Calculated properties

According to r2SCAN+U, LiFeHP2O7 in P-1, No. 2 has a volume of 10 Å³/atom. According to PBEsol, Ga3Al2N2As3 in I-4m2, No. 119 has a G_H of 49.20 GPa, a VRH Young's modulus of 126.6 GPa, a C11 of 168.7 GPa, a C12 of 60.60 GPa, a C13 of 76.73 GPa and a C33 of 128.8 GPa. At the r²SCAN level, K2PbCu(NO2)6 in Fmmm, No. 69 shows a m_e* along a of 0.85 m_0 and a conduction-band effective mass along b of 1.1 m_0. At the r²SCAN level, Ni6GaGe in Fm-3m shows an interband imaginary permittivity ε″ at 3 eV of 8.7 and an interband imaginary permittivity ε″ at 5 eV of 7.8. According to r2SCAN+rVV10, Im-3m Ta(110) on Pbcm PbO(100) has a shortest interatomic distance across the interface of 2.90 Å and an interface dipole of 1.74 eV. At the PBEsol level, CoRu5 in Amm2, No. 38 shows a net magnetic moment μ of 0.1 Bohr magnetons per atom. According to HSE06+D3, uzonite (As4S5) has a computed bandgap energy of 2.8 eV. According to r2SCAN+U, CuMnTaO6 in P42nm, No. 102 has an electron effective mass m* of 11.00 m_0. At the r2SCAN+rVV10 level, CdIn2Br2Cl2 in C2/m, No. 12 shows a monolayer thickness between outermost atomic centers of 4.07 Å, a d_interlayer (bulk) of 6.82 Å and a shortest distance between atoms in adjacent layers of 3.60 Å. According to r2SCAN+rVV10, PbBi2Te4 in R-3m has a monolayer electron affinity of 4.29 eV, a monolayer thickness between outermost atomic centers of 11.35 Å, a strain ε of the layer when freed from the bulk of -0.5 %, a d_interlayer (bulk) of 14.16 Å and a shortest distance between atoms in adjacent layers of 3.85 Å. According to SevenNet-l3i5 (machine-learned potential), ScTiAu2 in Pmm2 (1 + 1 superlattice) has a G_H of 24.15 GPa, a VRH Young's modulus of 67.47 GPa, a maximum phonon frequency at Γ (simulation cell) of 188.7 cm-1, a VRH Poisson's ratio of 0.397, a polycrystalline P-wave velocity of 3.607 km s⁻¹ and a transverse wave speed c_T in a polycrystalline solid of 1.491 km s⁻¹. At the r2SCAN+rVV10 level, Rb2Pm2PaS6 in C2/m shows an effective density of states for holes at room temperature of 6.7e+20 cm⁻³, a splitting between the top valence band and the next same-spin band of 2.23 eV and a splitting between the highest spin-up and highest spin-down valence states of 2.29 eV. At the r²SCAN level, Sc4Ga6Al7 in Im-3m, No. 229 shows a shear modulus of elasticity of 33.1 GPa, an elastic modulus of 88.2 GPa, a Poisson's ratio of 0.33, a calculated density of 4.43 g/cm³, a bulk modulus of elasticity of 87.5 GPa and a universal anisotropy index A^U of 0.19. According to OFR2, TiTa4Mo5 in P4/mmm has a mean density of states in a window of roughly ±0.4 eV centred on E_F of 0.973 states/eV per atom. At the r2SCAN+rVV10 level, PbSc2RuO6 in R3, No. 146 (-1% isotropic strain within the (0001) plane) shows a volume of 12 Å³/atom. According to r²SCAN, LiErP4O12 in C2/c, No. 15 (at T = 300 K) has a κ_lat of 2.7 W/mK, a lattice thermal conductivity κ_l in the absence of isotopic disorder of 2.7 W/mK, a lattice thermal conductivity at a grain size of 100 nm of 2.0 W/mK, a phonon thermal diffusivity of 1.2 mm²/s, a volumetric heat capacity at constant volume of 2.14 MJ/(m³ K) and a C_v-weighted anharmonic phonon linewidth as % of frequency of 1.8. According to r2SCAN+SOC, KGa2PaBr8 in P2/m, No. 10 has a valence-band spin splitting of 0.00 meV, a spin-splitting coefficient α_VB of 0.00 eV Å, a CB spin splitting of 0.00 meV and a k-linear conduction-band spin-splitting coefficient of 0.00 eV Å. According to HSE06, WAlO4 in C2/m, No. 12 (ε_biax = +1% in the (010) plane, all other strains zero) has a minimum optical phonon frequency ω_min at the Γ point (imaginary modes negative) of 155.4 cm-1. At the r²SCAN level, clinoenstatite (MgSiO3) in P21/c shows a Fröhlich polaron constant α of conduction electrons of 1.90, an electron polaron binding energy of 167 meV, a polaronic electron mass of 0.63 m_0, a Fröhlich coupling constant α for holes of 7.93 and a mean energy of the longitudinal polar phonons of 86 meV. According to r²SCAN, amorphous gallium-arsenic-tellurium (6 at.% Ga, 36 at.% As and 58 at.% Te) (remark: a learned potential made the glass) has an ε_s of 28.912. At the r²SCAN level, Ag2Cr2TiS6 in P-31m, No. 162 shows an average Bader volume of Ag of 18.2 Å3, an average Bader volume of Cr of 9.5 Å3, an average Bader volume of Ti of 8.8 Å3 and an average Bader volume of S of 23.1 Å3. At the r²SCAN level, Sr3AlSn2 in Pnma, No. 62 shows a N(E_F) with SOC of 0.18 per eV per atom. At the r²SCAN level, YCo3Cu2 in P6/mmm shows a reflectance at 450 nm of 56 %, a reflectance at 550 nm of 58 %, a reflectance at 633 nm of 58 % and a reflectance at 650 nm of 58 %. According to r²SCAN, NbRh4In3 in I4/mmm, No. 139 has a volume of 16 Å³/atom.